Calculated properties

Q: What does r2SCAN give for lanthanum diselenide (Pma2, no. 28)?
A: The cell volume is 314.8 Å³ and the number of formula units Z is 4.

Q: What does r2SCAN give for Fe2GeO5 (Cmcm, no. 63)?
A: The cell volume (32 atoms) is 355.9 Å³.

Q: What does r2SCAN give for Sc2Hf2O7 (Fd-3m, no. 227)?
A: The volume of the conventional unit cell is 1052 Å³ and the number of atoms in the cell is 88.

Task: estimate the Stillinger-Weber (force field) result for Zn5SSe2Te2 (R3m, no. 160).
Answer: volume of the unit cell (hexagonal axes) 737.5 Å³ and number of formula units Z 3